Compound & Space group & Theory & Result \\
\hline
C14 HfOs2 & - & r²SCAN & cell volume V 198.1 Å³; number of atoms in the cell 12; volume per atom 16.51 Å³ \\
ZrW3B4 & Pmm2 & r²SCAN & volume of the conventional unit cell (8 atoms) 88.17 Å³; volume per atom 11.02 Å³ \\
rhombohedral cadmium cyanamide & R-3m & r²SCAN+rVV10 & cell volume V (hexagonal axes, Z = 3) 156.4 Å³ \\
monoclinic Ca3PdCu & P21/m & r²SCAN & volume of the conventional unit cell 259.5 Å³; number of atoms in the cell 10 \\
Fe2CoAl & P4mm & r²SCAN & unit cell volume (Z = 1) 47.24 Å³ \\
rhombohedral InSc2AlSe6 & R3 & MACE-MPA-0 (machine-learned potential) & volume of the conventional unit cell (hexagonal axes) 720.7 Å³; number of formula units Z 3 \\
tetragonal Rb2PbSnI6 & P4/mmm & GGA-PBE & cell volume V 508.8 Å³; number of formula units Z 1 \\
ScGe2SbTe5 & P3m1 & DFT-LDA & volume of the conventional unit cell 250.3 Å³; number of formula units Z 1 \\
monoclinic BaSrSH2 & C2/m & WC & volume of the unit cell 451.2 Å³; number of atoms in the cell 20 \\
Pb2SnMgTe4 & P-1 & HSE & cell volume V 254.6 Å³; number of atoms in the cell 8; volume per atom 31.82 Å³ \\
orthorhombic RbAgSnBi2 & Pmc21 & r²SCAN & cell volume 685.6 Å³; number of formula units Z 4; volume per atom 34.28 Å³ \\
tetragonal Ir2InGa & P4/mmm & HSE & unit cell volume 60.86 Å³; number of atoms in the cell 4; volume per atom 15.21 Å³ \\
cubic PbNbO3 & Pm-3m & GGA-PBEsol & unit cell volume 65.89 Å³; number of atoms in the cell 5 \\
orthorhombic AgTaW2 & Cmm2 & PET-OMat-S (machine-learned potential) & cell volume (8 atoms) 135.7 Å³ \\
monoclinic Sr3AuZn3 & C2/m & r²SCAN & conventional cell volume (28 atoms) 798.8 Å³ \\
Ge3Si3N8 & Pm & GGA-PBE & volume of the conventional unit cell 162.6 Å³; number of formula units Z 1 \\
monoclinic GaInP2 & C2/m & r²SCAN & cell volume V (16 atoms) 368.2 Å³ \\
cubic perovskite barium iridate & - & r²SCAN0 & unit cell volume (5 atoms) 64.05 Å³; volume per atom 12.81 Å³ \\
antifluorite sodium telluride & - & r²SCAN & cell volume V 387.1 Å³; number of formula units Z 4 \\
tetragonal Ba3SnS5 & I4/mcm & r²SCAN & cell volume V 1040 Å³; number of atoms in the cell 36 \\
CaLaZnSn & F-43m & r²SCAN & volume of the conventional unit cell 444.8 Å³; number of atoms in the cell 16 \\
tetragonal WMoO6 & P4mm & PET-MAD-S 1.6 (machine-learned potential) & unit cell volume 112.5 Å³; number of formula units Z 1 \\
trigonal Ni2Be2Si & P3m1 & r²SCAN & unit cell volume (5 atoms) 52.55 Å³; volume per atom 10.51 Å³ \\
orthorhombic Gd2Ni2Pb & Cmmm & r²SCAN & volume of the conventional unit cell (10 atoms) 211.7 Å³; volume per atom 21.17 Å³ \\